DFT results

Crystal, Method, Remark, Static dielectric constant
amorphous La40Nb37Ba23 oxide, r2SCAN meta-GGA, a learned potential made the glass, 18.362
amorphous Zr46La24Hf21Al9 oxide, r2SCAN meta-GGA, a learned potential made the glass, 22.026
B₀.₅₁Si₀.₄₉O₁.₇₄₅ glass, r2SCAN meta-GGA, a learned potential made the glass, 3.639
Si₀.₈₂B₀.₁₈OxNy glass (N/(N+O) = 0.31), r2SCAN meta-GGA, a learned potential made the glass, 4.804
As₂₃Ge₃₈Te₃₉ glass, r2SCAN meta-GGA, a learned potential made the glass, 24.747
Zr₀.₃₉Hf₀.₃₇La₀.₂₄OxNy glass (N/(N+O) = 0.29), r2SCAN meta-GGA, a learned potential made the glass, 28.164
As₄₀Ge₂₅Se₃₅ glass, r2SCAN meta-GGA, a learned potential made the glass, 13.158
amorphous B58Si30Y12 oxide, r2SCAN meta-GGA, a learned potential made the glass, 5.344
In₀.₅₁Zn₀.₂₈Ga₀.₂₁O₁.₃₆ glass, r2SCAN meta-GGA, a learned potential made the glass, 15.039
amorphous Si66La34 oxynitride with 26% N, r2SCAN meta-GGA, a learned potential made the glass, 12.125
In₀.₇₈Ge₀.₂₂O₁.₆₁ glass, r2SCAN meta-GGA, a learned potential made the glass, 14.136
Hf₀.₅₆La₀.₄₄O₁.₇₈ glass, r2SCAN meta-GGA, a learned potential made the glass, 22.647
Si₀.₅₁Al₀.₂₇B₀.₂₂OxNy glass (N/(N+O) = 0.05), r2SCAN meta-GGA, a learned potential made the glass, 4.712